With PBE, we obtain for cubic Tl3Pr [No. 221] (remark: not the ground state) a magnetic moment of 2.59 μB per formula unit.
Calculations on orthorhombic Pd3Tl2S4 [No. 69] with r2SCAN+rVV10 yield a magnetic moment of 0.00 μB per formula unit.